DFT results

NbP in No. 187 by WC -> conventional cell volume 31.38 Å³, number of formula units Z 1, volume per atom 15.69 Å³
Pt2ZnGa2 in P-3m1 by HSE06 -> conventional cell volume (5 atoms) 81.43 Å³
TiCu<sub>3</sub>Au<sub>4</sub> in No. 51 by r²SCAN -> conventional cell volume 241.1 Å³, number of atoms in the cell 16
BaMg<sub>2</sub>Te<sub>2</sub>S in No. 44 by PET-OMat-S (machine-learned potential) -> conventional cell volume (Z = 2) 362.6 Å³
K2Cu3Se3 in C2/m by r²SCAN+rVV10 -> conventional cell volume (Z = 4) 727.7 Å³, volume per atom 22.74 Å³
La6N4SeS in C2/m by vdW-DF3-opt1 -> conventional cell volume (24 atoms) 495.7 Å³
Ca<sub>3</sub>Nb<sub>3</sub>Ir<sub>6</sub>AlZn<sub>2</sub> in No. 22 by PBEsol -> conventional cell volume 1128 Å³, number of atoms in the cell 60, volume per atom 18.80 Å³
Sc2VAsO8 in I-4m2 by r²SCAN -> conventional cell volume 281.4 Å³, number of formula units Z 2, volume per atom 11.73 Å³